Mg5In4 (I4/mmm) was studied in r²SCAN, where its unscreened Drude plasma frequency ħω_p equals 7.58 eV, its smallest principal Drude plasma energy ħω_p equals 7.34 eV, its ħω of the lowest plasmon equals 11.38 eV, its plasmonic quality factor −ε$_1$/ε$_2$ at 633 nm equals 1.9, its solar absorptance α$_s$ (opaque) equals 13 % and its visible light transmittance of a 10 nm film equals 15 %.

Within r²SCAN, Ru$_2$SrSi$_2$ (I4/mmm, no. 139) is found to have an unscreened Drude plasma frequency ħω_p of 2.95 eV, a smallest principal Drude plasma energy ħω_p of 2.58 eV, a ħω of the lowest plasmon of 16.93 eV, a solar absorptance α$_s$ (opaque) of 52 %, a visible light transmittance of a 10 nm film of 37 % and a hyperbolic spectral bandwidth Δ(ħω) of 0.00 eV.

TiCaSe$_3$ (P6$_3$/mmc, no. 194) was studied in r2SCAN+rVV10, where its unscreened Drude plasma frequency ħω_p equals 1.81 eV, its smallest principal Drude plasma energy ħω_p equals 1.61 eV, its ħω of the lowest plasmon equals 9.80 eV, its solar absorptance α$_s$ (opaque) equals 64 %, its visible light transmittance of a 10 nm film equals 52 % and its hyperbolic spectral bandwidth Δ(ħω) equals 0.00 eV.

Within r²SCAN, AlPtNd (Pnma, no. 62) is found to have an unscreened Drude plasma frequency ħω_p of 3.25 eV, a smallest principal Drude plasma energy ħω_p of 2.60 eV, a ħω of the lowest plasmon of 14.31 eV, a plasmonic quality factor −ε$_1$/ε$_2$ at 633 nm of 0.15, a solar absorptance α$_s$ (opaque) of 40 % and a visible light transmittance of a 10 nm film of 28 %.

TaZrB$_3$ (Cmcm, no. 63) was studied in r²SCAN, where its unscreened Drude plasma frequency ħω_p equals 4.19 eV, its smallest principal Drude plasma energy ħω_p equals 3.87 eV, its ħω of the lowest plasmon equals 22.19 eV, its solar absorptance α$_s$ (opaque) equals 44 %, its visible light transmittance of a 10 nm film equals 22 % and its hyperbolic spectral bandwidth Δ(ħω) equals 0.00 eV.

Y8Ge3Te4Se (R-3m) was studied in r2SCAN+rVV10, where its unscreened Drude plasma frequency ħω_p equals 3.30 eV, its smallest principal Drude plasma energy ħω_p equals 3.04 eV, its ħω of the lowest plasmon equals 0.94 eV, its photon-energy span of the clear window above the plasmon equals 0.00 eV, its solar absorptance α$_s$ (opaque) equals 63 % and its visible light transmittance of a 10 nm film equals 43 %.

Ce1 Ge2 Pd2 (I4/mmm) was studied in r²SCAN, where its unscreened Drude plasma frequency ħω_p equals 4.08 eV, its smallest principal Drude plasma energy ħω_p equals 3.61 eV, its ħω of the lowest plasmon equals 14.94 eV, its plasmonic quality factor −ε$_1$/ε$_2$ at 633 nm equals 0.43, its solar absorptance α$_s$ (opaque) equals 43 % and its visible light transmittance of a 10 nm film equals 44 %.

Within r²SCAN, IrRhLa$_6$ (P$\bar{3}$1c, no. 163) is found to have an unscreened Drude plasma frequency ħω_p of 2.14 eV, a smallest principal Drude plasma energy ħω_p of 1.77 eV, a ħω of the lowest plasmon of 10.09 eV, a plasmonic quality factor −ε$_1$/ε$_2$ at 633 nm of 0.36, a solar absorptance α$_s$ (opaque) of 41 % and a visible light transmittance of a 10 nm film of 31 %.

Within r²SCAN, Ga$_3$ZnLa$_4$ (I4/mmm, no. 139) is found to have an unscreened Drude plasma frequency ħω_p of 2.91 eV, a smallest principal Drude plasma energy ħω_p of 2.84 eV, a ħω of the lowest plasmon of 12.34 eV, a plasmonic quality factor −ε$_1$/ε$_2$ at 633 nm of 0.07, a solar absorptance α$_s$ (opaque) of 39 % and a visible light transmittance of a 10 nm film of 18 %.

Within r²SCAN, Ag3Al4 (R-3m) is found to have an unscreened Drude plasma frequency ħω_p of 7.24 eV, a smallest principal Drude plasma energy ħω_p of 5.85 eV, a ħω of the lowest plasmon of 11.44 eV, a plasmonic quality factor −ε$_1$/ε$_2$ at 633 nm of 0.94, a solar absorptance α$_s$ (opaque) of 20 % and a visible light transmittance of a 10 nm film of 13 %.

Within r2SCAN+rVV10, La$_8$As$_3$SeS$_4$ (R$\bar{3}$m, no. 166) is found to have an unscreened Drude plasma frequency ħω_p of 3.80 eV, a smallest principal Drude plasma energy ħω_p of 3.67 eV, a ħω of the lowest plasmon of 1.66 eV, a photon-energy span of the clear window above the plasmon of 0.17 eV, a solar absorptance α$_s$ (opaque) of 53 % and a visible light transmittance of a 10 nm film of 72 %.

Within r²SCAN, Sc$_3$SbSe$_2$ (C2/c, no. 15) is found to have an unscreened Drude plasma frequency ħω_p of 3.93 eV, a smallest principal Drude plasma energy ħω_p of 3.30 eV, a ħω of the lowest plasmon of 17.71 eV, a solar absorptance α$_s$ (opaque) of 55 %, a visible light transmittance of a 10 nm film of 50 % and a hyperbolic spectral bandwidth Δ(ħω) of 0.00 eV.

Within r²SCAN, CaY2Pt2 (P4/mbm) is found to have an unscreened Drude plasma frequency ħω_p of 3.39 eV, a smallest principal Drude plasma energy ħω_p of 3.32 eV, a ħω of the lowest plasmon of 11.00 eV, a plasmonic quality factor −ε$_1$/ε$_2$ at 633 nm of 0.47, a solar absorptance α$_s$ (opaque) of 43 % and a visible light transmittance of a 10 nm film of 39 %.

Within r²SCAN, MgIn3 (Pm-3m) is found to have an unscreened Drude plasma frequency ħω_p of 8.76 eV, a ħω of the lowest plasmon of 11.40 eV, a plasmonic quality factor −ε$_1$/ε$_2$ at 633 nm of 2.5, a solar absorptance α$_s$ (opaque) of 10 %, a visible light transmittance of a 10 nm film of 14 % and a mean interband ε″ (800–2500 nm) of 92.

InNiNb$_4$C$_2$ (P$\bar{6}$m2, no. 187) was studied in r²SCAN, where its unscreened Drude plasma frequency ħω_p equals 3.25 eV, its smallest principal Drude plasma energy ħω_p equals 2.34 eV, its ħω of the lowest plasmon equals 17.69 eV, its solar absorptance α$_s$ (opaque) equals 44 %, its visible light transmittance of a 10 nm film equals 21 % and its hyperbolic spectral bandwidth Δ(ħω) equals 0.00 eV.

ZnRu$_2$Mg (P4mm, no. 99) was studied in r²SCAN, where its unscreened Drude plasma frequency ħω_p equals 2.56 eV, its smallest principal Drude plasma energy ħω_p equals 1.63 eV, its ħω of the lowest plasmon equals 11.43 eV, its solar absorptance α$_s$ (opaque) equals 39 %, its visible light transmittance of a 10 nm film equals 10 % and its hyperbolic spectral bandwidth Δ(ħω) equals 0.00 eV.

Within r²SCAN, LaIr4Ga6 (P-6m2) is found to have an unscreened Drude plasma frequency ħω_p of 4.23 eV, a smallest principal Drude plasma energy ħω_p of 3.10 eV, a ħω of the lowest plasmon of 15.83 eV, a plasmonic quality factor −ε$_1$/ε$_2$ at 633 nm of 0.20, a solar absorptance α$_s$ (opaque) of 37 % and a visible light transmittance of a 10 nm film of 24 %.

Within r²SCAN, Cu$_2$Mg$_5$Ba (Immm, no. 71) is found to have an unscreened Drude plasma frequency ħω_p of 5.06 eV, a smallest principal Drude plasma energy ħω_p of 4.53 eV, a ħω of the lowest plasmon of 9.66 eV, a plasmonic quality factor −ε$_1$/ε$_2$ at 633 nm of 1.2, a solar absorptance α$_s$ (opaque) of 25 % and a visible light transmittance of a 10 nm film of 34 %.

Within r²SCAN, MgVPt2 (P4/mmm) is found to have an unscreened Drude plasma frequency ħω_p of 3.65 eV, a ħω of the lowest plasmon of 10.80 eV, a plasmonic quality factor −ε$_1$/ε$_2$ at 633 nm of 0.16, a solar absorptance α$_s$ (opaque) of 37 %, a visible light transmittance of a 10 nm film of 20 % and a mean interband ε″ (800–2500 nm) of 54.

Within r²SCAN, RuMgGe$_4$ (I4/mcm, no. 140) is found to have an unscreened Drude plasma frequency ħω_p of 3.36 eV, a smallest principal Drude plasma energy ħω_p of 1.47 eV, a ħω of the lowest plasmon of 18.25 eV, a solar absorptance α$_s$ (opaque) of 43 %, a visible light transmittance of a 10 nm film of 19 % and a hyperbolic spectral bandwidth Δ(ħω) of 0.23 eV.

Ga$_4$Ir$_5$Y$_2$ (Fmmm, no. 69) was studied in r²SCAN, where its unscreened Drude plasma frequency ħω_p equals 3.49 eV, its smallest principal Drude plasma energy ħω_p equals 1.73 eV, its ħω of the lowest plasmon equals 17.31 eV, its solar absorptance α$_s$ (opaque) equals 41 %, its visible light transmittance of a 10 nm film equals 29 % and its hyperbolic spectral bandwidth Δ(ħω) equals 0.00 eV.

In$_3$AgSc$_2$ (Pmm2, no. 25) was studied in r²SCAN, where its unscreened Drude plasma frequency ħω_p equals 3.91 eV, its smallest principal Drude plasma energy ħω_p equals 3.38 eV, its ħω of the lowest plasmon equals 12.30 eV, its solar absorptance α$_s$ (opaque) equals 44 %, its visible light transmittance of a 10 nm film equals 25 % and its hyperbolic spectral bandwidth Δ(ħω) equals 0.00 eV.

PdZrSb (Pnma, no. 62) was studied in r²SCAN, where its unscreened Drude plasma frequency ħω_p equals 2.52 eV, its smallest principal Drude plasma energy ħω_p equals 2.06 eV, its ħω of the lowest plasmon equals 17.03 eV, its solar absorptance α$_s$ (opaque) equals 50 %, its visible light transmittance of a 10 nm film equals 25 % and its hyperbolic spectral bandwidth Δ(ħω) equals 0.00 eV.

NiNbTe$_5$ (Cmcm, no. 63) was studied in r2SCAN+rVV10, where its unscreened Drude plasma frequency ħω_p equals 2.99 eV, its smallest principal Drude plasma energy ħω_p equals 1.40 eV, its ħω of the lowest plasmon equals 18.37 eV, its solar absorptance α$_s$ (opaque) equals 50 %, its visible light transmittance of a 10 nm film equals 34 % and its hyperbolic spectral bandwidth Δ(ħω) equals 0.00 eV.

Within r²SCAN, Al$_4$PdEuSi$_2$ (P4/mmm, no. 123) is found to have an unscreened Drude plasma frequency ħω_p of 3.57 eV, a smallest principal Drude plasma energy ħω_p of 2.89 eV, a ħω of the lowest plasmon of 15.67 eV, a solar absorptance α$_s$ (opaque) of 46 %, a visible light transmittance of a 10 nm film of 20 % and a hyperbolic spectral bandwidth Δ(ħω) of 0.00 eV.

Within r²SCAN, Al$_8$Mg$_3$Ba$_3$ (Immm, no. 71) is found to have an unscreened Drude plasma frequency ħω_p of 3.04 eV, a smallest principal Drude plasma energy ħω_p of 2.37 eV, a ħω of the lowest plasmon of 11.35 eV, a plasmonic quality factor −ε$_1$/ε$_2$ at 633 nm of 0.03, a solar absorptance α$_s$ (opaque) of 40 % and a visible light transmittance of a 10 nm film of 17 %.

Within r²SCAN, Ca2PdP (P21/m) is found to have an unscreened Drude plasma frequency ħω_p of 2.23 eV, a smallest principal Drude plasma energy ħω_p of 1.21 eV, a ħω of the lowest plasmon of 0.78 eV, a photon-energy span of the clear window above the plasmon of 0.00 eV, a solar absorptance α$_s$ (opaque) of 61 % and a visible light transmittance of a 10 nm film of 31 %.

GaCuRhHf (F$\bar{4}$3m, no. 216) was studied in r²SCAN, where its unscreened Drude plasma frequency ħω_p equals 4.48 eV, its ħω of the lowest plasmon equals 14.45 eV, its solar absorptance α$_s$ (opaque) equals 48 %, its visible light transmittance of a 10 nm film equals 40 % and its mean interband ε″ (800–2500 nm) equals 22.

RuCoVMg (F$\bar{4}$3m, no. 216) was studied in r²SCAN, where its unscreened Drude plasma frequency ħω_p equals 1.94 eV, its ħω of the lowest plasmon equals 16.87 eV, its solar absorptance α$_s$ (opaque) equals 38 %, its visible light transmittance of a 10 nm film equals 10 % and its mean interband ε″ (800–2500 nm) equals 42.

Within r²SCAN, SrPt6Ga4 (P-6m2) is found to have an unscreened Drude plasma frequency ħω_p of 3.79 eV, a smallest principal Drude plasma energy ħω_p of 3.33 eV, a ħω of the lowest plasmon of 12.49 eV, a plasmonic quality factor −ε$_1$/ε$_2$ at 633 nm of 0.10, a solar absorptance α$_s$ (opaque) of 41 % and a visible light transmittance of a 10 nm film of 24 %.

Within r²SCAN, Nb$_2$Ta$_2$BaO$_6$ (P4/mmm, no. 123) is found to have an unscreened Drude plasma frequency ħω_p of 3.30 eV, a smallest principal Drude plasma energy ħω_p of 2.97 eV, a ħω of the lowest plasmon of 13.73 eV, a solar absorptance α$_s$ (opaque) of 62 %, a visible light transmittance of a 10 nm film of 34 % and a hyperbolic spectral bandwidth Δ(ħω) of 0.00 eV.

Ga$_3$Ni$_2$Ba$_2$ (C2/m, no. 12) was studied in r²SCAN, where its unscreened Drude plasma frequency ħω_p equals 3.30 eV, its smallest principal Drude plasma energy ħω_p equals 2.75 eV, its ħω of the lowest plasmon equals 11.05 eV, its plasmonic quality factor −ε$_1$/ε$_2$ at 633 nm equals 0.01, its solar absorptance α$_s$ (opaque) equals 45 % and its visible light transmittance of a 10 nm film equals 29 %.